Calculated properties

r2SCAN+rVV10 run on C5H6NO7V3 (P21) finished: electron mass (along b) = 18 m_e
r2SCAN+rVV10 run on trigonal ordered Rb0.5K0.5PbAs (P3m1) finished: electron mass (in the ab plane) = 0.22 m_e, electron mass (along c) = 0.46 m_e